Calculated properties

When Mg2GeTeBr4 (space group R-3m, rhombohedral) is calculated with HSE06 hybrid DFT, the calculated lowest direct bandgap is 1.14 eV. When In3SnBr5 (space group P-1, triclinic) is calculated with r2SCAN+rVV10, the calculated lowest direct bandgap is 1.64 eV. We ran HSE06 hybrid DFT on KBF4 (space group P-43m, cubic) and found that its calculated lowest direct bandgap is 9.68 eV, its density is 2.13 g/cm^3 and its signed distance to the hull of all other phases (positive above) is 46 meV atom⁻¹. In experiments on KBF4 (Pnma), the density is 2.5 g/cm³ (printed as relative density). We ran HSE06 hybrid DFT on Nowotny–Juza LiMgAs and found that its calculated lowest direct bandgap is 2.26 eV. When Hg3FeF6 (space group R32, rhombohedral) is calculated with r2SCAN+U, the calculated lowest direct bandgap is 1.94 eV. When LuHSe (space group P6_3/mmc, hexagonal) is calculated with HSE06 hybrid DFT, the calculated lowest direct bandgap is 2.76 eV. We ran HSE06 hybrid DFT on Sr(IO3)2 (space group P-3c1, trigonal) and found that its calculated lowest direct bandgap is 5.67 eV. We ran HSEsol on Li2BaSiSe4 (space group Ama2, orthorhombic) and found that its calculated lowest direct bandgap is 3.54 eV, its density is 4.09 g/cm^3 and its signed distance to the hull of all other phases (positive above) is 23 meV atom⁻¹. Experiment gives Li2BaSiSe4 (tetragonal, I-42m) a band gap of 2.47 eV and a density of 4.16 g/cm³ (calculated from X-ray cell). We ran HSE06 hybrid DFT on Cs3GeI3Br2 (space group Cmcm, orthorhombic) and found that its calculated lowest direct bandgap is 1.99 eV. When CaICl (space group C2/m, monoclinic) is calculated with HSE06 hybrid DFT, the calculated lowest direct bandgap is 5.27 eV. We ran HSE06 hybrid DFT on Ti3PdPt2Ge3 (space group P3m1) and found that its calculated lowest direct bandgap is 1.98 eV. When LiAg3Mn2O6 (space group C2/m, monoclinic) is calculated with r2SCAN+U, the calculated lowest direct bandgap is 1.51 eV.